## Cu2NiTe3 (P21/m)
r2SCAN+rVV10 results
mean Cu Bader volume: 13.0 Å3
mean Ni Bader volume: 12.0 Å3
mean Te Bader volume: 30.3 Å3

## CsAgBiCl6 (C2)
r2SCAN+rVV10 results
electron mass parallel to the b-axis: 22 m₀
electron m* (∥ a): 27 m₀

## Sr3BiMn2Ti2O12 (C2/m)
HSE06 hybrid DFT results
theoretical minimum direct band gap: 1.94 eV
theoretical Eg^SOC: 1.83 eV

## Y3CuO6 (P-1), Hf on the Y site, 1a (0, 0, 0)
r2SCAN with HSE06 band edges results
remark: further charges may be stable
number of unpaired electrons per defect of charge +1: 0.00
number of unpaired electrons per defect of charge 0: 1

## hexagonal Ru (10-10)/β-KBiS2 (10-14) stack
r2SCAN+rVV10 results
shortest interatomic distance across the interface: 2.26 Å

## KZC (Pnma)
HSE06 hybrid DFT results
ε_inf: 2.48
refr. index: 1.58
linear birefringence: 0.026
reflectance in the transparent region below the gap: 0.050
high-frequency polarizability α∞: 15.2 Å³ per formula unit

## NaNbO2 (R3m)
HSE06 hybrid DFT results
theoretical minimum direct band gap: 2.48 eV
theoretical Eg^SOC: 2.25 eV

## HfFe6Ge6 (P6/mmm), -2.4% equibiaxial strain in (10-10), other strain components zero
DFT (PBEsol) results
magnetic moment: 0.55 μ_B/atom

## BeInF5 (C2/c)
r2SCAN+SOC results
valence-band spin-splitting energy: 0.00 meV
spin-splitting parameter α of the valence band: 0.00 eV Å
spin splitting of the conduction band: 0.00 meV
conduction band spin splitting parameter αc: 0.00 eV Å

## Ga2TiF8 (C2/m)
r2SCAN+U results
remark: elastically unstable
C44: -2.8 GPa
C55: 28.2 GPa
C66: 12.9 GPa
C15: -25.8 GPa
C25: -2.4 GPa
C35: -30.4 GPa

## ZrTi12Sn3 (Pmmm)
r2SCAN meta-GGA results
total spin mag. moment incl. SO coupling: 0.00 μB per formula unit

## V15MoC8 (Cm), Mo at infinite dilution
r2SCAN meta-GGA results
impurity solution enthalpy: 0.33 eV
enthalpy of solution of the dopant at saturation: 0.39 eV
impurity relaxation volume Ω_rel: 2.7 Å3
binding energy of the impurity-vacancy pair: 0.25 eV